Simulation summary

According to GGA-PBEsol, TaRhIr2 (P4/mmm) has a lowest optical-branch frequency at the BZ center (negative for an imaginary mode) of 128.2 cm-1, an ab-plane electron-phonon resistivity at room temperature of 7.840 μΩ-cm, a phonon-induced electrical resistivity in the c direction at room temperature of 8.490 μΩ-cm, an electron-phonon coupling constant λ of 0.211 and an electronic mean free path at room temperature of 16.98 nm.
At the HSE06 hybrid DFT level, Sb vacancy in zinc-blende GaSb (F-43m) (remark: v_Sb(-1) can rearrange into a lower defect; v_Sb(-2) can rearrange into a lower defect; v_Sb can rearrange into a lower defect; at or just beyond a band edge in HSE06) shows a (1−/2−) CTL above the VBM of 0.83 eV and a (1−/2−) CTL below the CBM of -0.07 eV.